Computed values

[DFT (r2SCAN)] Ti3SiO8 (space group P-43m): volume of the conventional unit cell (Z = 1) = 108.4 Å³, volume per atom = 9.030 Å³
[CAM-B3LYP+SOC] K2InBr5 (space group C2): volume of the conventional unit cell = 670.8 Å³, number of atoms in the cell = 16
[hybrid DFT (HSE06)] MgCdSSe (space group Cm): volume of the conventional unit cell = 618.8 Å³, number of atoms in the cell = 24, volume per atom = 25.79 Å³
[MACE-MPA-0 (machine-learned potential)] Ga2B3N4As (space group Imm2) (remark: doubtful: it relaxed to a cell whose proportions differ from the given one's by over 8%): volume of the conventional unit cell = 189.7 Å³, number of atoms in the cell = 20
[r2SCAN+rVV10] K2LiCoCl6 (space group P-3m1): volume of the conventional unit cell (10 atoms) = 227.5 Å³, volume per atom = 22.75 Å³
[rVV10] TiAl2 (space group P21/m): volume of the conventional unit cell (6 atoms) = 97.01 Å³, volume per atom = 16.17 Å³
[DFT (r2SCAN)] Pd2SiGe2 (space group Cm): volume of the conventional unit cell = 352.1 Å³, number of formula units Z = 4, volume per atom = 17.61 Å³
[hybrid DFT (HSE06)] LiTaO3 (space group Pnma): volume of the conventional unit cell = 207.0 Å³, number of formula units Z = 4
[rVV10] ZrPt2S2Te4 (space group P3m1): volume of the conventional unit cell = 226.5 Å³, number of formula units Z = 1, volume per atom = 25.17 Å³
[PET-MAD-S 1.6 (machine-learned potential)] ZnIn2SnSb4 (space group I-42m): volume of the conventional unit cell = 531.2 Å³, number of atoms in the cell = 16, volume per atom = 33.20 Å³
[HISS] Cd5HgS4Te2 (space group P3m1): volume of the conventional unit cell (Z = 1) = 337.5 Å³, volume per atom = 28.12 Å³
[DFT (PBE)] Cd3NiS4 (space group Amm2): volume of the conventional unit cell = 379.3 Å³, number of formula units Z = 2, volume per atom = 23.70 Å³
[DFT (r2SCAN)] Lu6(BO3)4(CO3)2(C2O4) (space group P21/c): volume of the conventional unit cell (72 atoms) = 888.5 Å³, volume per atom = 12.34 Å³
[r2SCAN+rVV10] Zr3O4TeS (space group P4mm): volume of the conventional unit cell (Z = 2) = 266.2 Å³, volume per atom = 14.79 Å³
[DFT (r2SCAN)] Zn2STe (space group P3m1): volume of the conventional unit cell = 191.6 Å³, number of formula units Z = 2
[MACE-MPA-0 (machine-learned potential)] HfSi2N3 (space group I4/mmm): volume of the conventional unit cell (12 atoms) = 126.4 Å³
[DFT (LDA)] LaOBiSe2 (space group P4/nmm): volume of the conventional unit cell (10 atoms) = 238.4 Å³
[r2SCAN+rVV10] GaAl3B2N6 (space group Cm): volume of the conventional unit cell = 263.8 Å³, number of formula units Z = 2
[DFT (PBEsol)] AuCrS2 (space group R-3m): volume of the conventional unit cell (hexagonal axes, 12 atoms) = 219.4 Å³, volume per atom = 18.29 Å³
[r2SCAN+D3(BJ)] AgCu5 (space group P4/mmm): volume of the conventional unit cell (Z = 1) = 73.69 Å³, volume per atom = 12.28 Å³
[SevenNet-0 (machine-learned potential)] RuCoPtNi (space group Pmmm): volume of the conventional unit cell = 51.30 Å³, number of atoms in the cell = 4
[SevenNet-l3i5 (machine-learned potential)] PbSi11 (space group P3m1): volume of the conventional unit cell (Z = 1) = 266.9 Å³
[PET-OMAD-S (machine-learned potential)] Ga2AlAs3 (space group Imm2): volume of the conventional unit cell = 273.6 Å³, number of atoms in the cell = 12
[PBEsol+D3(BJ)] B2 AgMg: volume of the conventional unit cell = 33.54 Å³, number of atoms in the cell = 2, volume per atom = 16.77 Å³
[DFT (r2SCAN)] Na3Sr2TaO6 (space group Fddd): volume of the conventional unit cell = 1363 Å³, number of atoms in the cell = 96
[DFT (PBEsol)] Hf2TaNbN4 (space group P-6m2): volume of the conventional unit cell (8 atoms) = 86.96 Å³
[DFT (PBEsol)] Ba2PSbO6 (space group Fm-3m): volume of the conventional unit cell (Z = 4) = 520.4 Å³
[DFT (PBE)] LaCrBC (space group P41): volume of the conventional unit cell = 248.2 Å³, number of atoms in the cell = 16
[DFT (PBEsol)] WSeO6 (space group P4/mmm): volume of the conventional unit cell (8 atoms) = 104.7 Å³
[GFN1-xTB (tight binding)] W3MoS7Te (space group P3m1) (remark: doubtful: it relaxed to a cell whose proportions differ from the given one's by over 8%): volume of the conventional unit cell = 208.4 Å³, number of atoms in the cell = 12
[HISS] PtSi2 (space group Fm-3m): volume of the conventional unit cell = 187.0 Å³, number of atoms in the cell = 12, volume per atom = 15.58 Å³
[r2SCAN+rVV10] Ag11Cd6HfSn5MoTe12Se12 (space group P1): volume of the conventional unit cell = 1453 Å³, number of formula units Z = 1